Calculated properties

1. SrPbMgH$_6$ (space group No. 156): PBEsol cell volume 106.6 Å³, number of formula units Z 1
2. BaZnS$_2$ (space group No. 122): r2SCAN cell volume 398.4 Å³, number of atoms in the cell 16
3. Ta$_2$NbHfN$_4$ (space group No. 25): r2SCAN cell volume (Z = 1) 88.42 Å³, volume per atom 11.05 Å³
4. GaWO₄F (space group C2/c): r2SCAN cell volume 413.3 Å³, number of formula units Z 4
5. Ga2AlAs2Sb (space group P3m1): WC cell volume (12 atoms) 298.7 Å³, volume per atom 24.89 Å³
6. CaCuOS (space group No. 63): PBE cell volume 248.5 Å³, number of formula units Z 4
7. ZrSiC$_2$ (space group No. 160): PBE cell volume (hexagonal axes) 161.3 Å³, number of formula units Z 3
8. Si$_5$C (space group No. 187): r2SCAN+SOC cell volume (12 atoms) 200.4 Å³